Simulation summary

## SrBiO(AsO₄) (P1̄, no. 2), at 300 K
r²SCAN results
phonon frequency at 50% of cumulative κ_lat (grain size 100 nm): 46 cm-1
phonon frequency at 90% of cumulative κ_lat (grain size 100 nm): 235 cm-1

## 1T-NbTe₂, point defect Zr_{Nb}, 1 in 9
LDA results
average DOS within approximately ±0.4 eV of the Fermi level: 0.625 states/eV per atom

## In2TeS5 (P1)
r2SCAN and r2SCAN+rVV10 results
static dielectric constant κ: 16.7

## Hg₂Cd (Pnnm, no. 58)
r²SCAN results
formation energy: 0.00 eV per atom

## HfNi4Ga (F-43m)
r²SCAN results
stiffness coefficient c11: 268 GPa
stiffness coefficient c12: 160 GPa
stiffness coefficient c44: 87.8 GPa

## Sr2ZnO3 (Pnma), at 600 K
r²SCAN results
cubic-to-harmonic force ratio in percent at classical thermal displacements: 29
percentage share of four-phonon interactions in the scattering of heat-conducting phonons: 11
percentage contribution of tunneling to thermal conductivity: 23

## C₁₀H₆CoN₆NaO₈ (P1̄, no. 2)
r2SCAN with spin–orbit coupling results
r2SCAN-calculated gap including spin-orbit effects: 2.60 eV

## (C₆H₄O₂)(C₆I₂F₄) (P1̄, no. 2)
r2SCAN+rVV10 results
Vzz at the O nucleus: -18.7 ×10²¹ V/m²
ηQ(O): 0.36
magnitude of e²qQ/h at the O site: 11.6 MHz
highest O NQR frequency: 3.39 MHz
Vzz at the I nucleus: 128 ×10²¹ V/m²
ηQ(I): 0.09

## LiSO₃Cl (C2/m, no. 12)
r2SCAN+rVV10 results
layer-to-layer distance in the crystal: 5.83 Å
closest atomic contact between neighboring layers: 3.32 Å

## C₄H₆BCrF₅N₂ (C2/c, no. 15)
r2SCAN+rVV10 results
net magnetization: 0.00 μB per atom

## C₂₂H₁₈O₈Zn (C2, no. 5)
r2SCAN+rVV10 shifted to the HSE06 gap results
long-wavelength limit of the optical refractive index n∞: 1.83
optical dielectric constant: 3.36
index of refraction at 589 nm: 1.92
long-wavelength Δn: 0.160
birefringence at 589 nm: 0.198
Abbe's number: 10

## Mg2PdO4 (Imma), at 300 K
r²SCAN results
wavenumber below which vibrational modes carry 50% of the heat current: 83 cm-1
wavenumber below which vibrational modes carry 90% of the heat current: 200 cm-1

## VW₂Mo (Immm, no. 71)
r²SCAN results
ħω_p: 6.64 eV
Fermi-surface rms average of vF: 8.00 ×10⁵ m/s
ρ0 × λ: 9.48 ×10⁻¹⁶ Ω m²
minimum plasma frequency: 6.40 eV
largest principal plasma frequency: 6.82 eV
electrical resistivity times electron mean free path (ρ·λ) for transport along the best axis: 9.02 ×10⁻¹⁶ Ω m²

## AgSc(CO₃)₂ (C2/c, no. 15)
r²SCAN results
non-SOC r2SCAN band gap: 3.56 eV

## YP₅ (P2₁/m, no. 11), valence-band holes
HSE06 with spin–orbit coupling results
(S²σ/τ)_max at T = 300 K subject to abs(S) ≥ 100 μV/K: 3.4 ×10¹⁰ W/(m K² s)
(S²σ/τ)_max at T = 600 K subject to abs(S) ≥ 100 μV/K: 14 ×10¹⁰ W/(m K² s)

## Sr₂WCO₆ (P1̄, no. 2)
HSE06 results
frequency of the lowest Γ-point optical mode (negative values denote imaginary frequencies): -665.6 cm-1